When Ca2Sc3S6 (C2/m) is calculated with MACE-MPA-0 (machine-learned potential), the shear modulus (Hill average) is 41.41 GPa, the Young's modulus (Hill average) is 100.6 GPa, the Poisson's ratio (Hill average) is 0.215, the longitudinal speed of sound in a polycrystal is 6.343 km/s, the transverse speed of sound in a polycrystal is 3.822 km/s and the elastic Debye temperature is 451.2 K. When Hg6S2Te3Se (P1, triclinic) is calculated with Stillinger-Weber (force field), the shear modulus (Hill average) is 16.97 GPa, the Young's modulus (Hill average) is 45.76 GPa, the highest zone-centre vibration of the computed cell is 335.9 cm⁻¹, the energy of mixing from Hg3SSe2 and Hg3STe2 in the Cmc21 structure is 2.701 meV/atom, the Poisson's ratio (Hill average) is 0.349 and the longitudinal speed of sound in a polycrystal is 3.006 km/s.